* LiOsPb2O6 (space group #225): MACE-MPA-0 (machine-learned potential) volume of the unit cell 517.7 Å³, number of formula units Z 4
* RbAgH2I4 (space group #23): PBEsol volume of the unit cell 528.2 Å³, number of formula units Z 2
* Mn3Fe3GaSiB (space group #174): r2SCAN volume of the unit cell (Z = 1) 104.8 Å³
* Li2Ni3Al2 (space group I4/mmm): r2SCAN volume of the unit cell (14 atoms) 175.6 Å³